DFT results

Crystal	Symmetry	Case	Theory	Result
ScZn2In	Cmcm	-	r2SCAN	ρλ product along the least favorable axis 14.8 ×10⁻¹⁶ Ω m²
wolframite-type NiMoO4	P2/c	spins up-up-down	N12-SX	net magnetization 0.11 Bohr magnetons per atom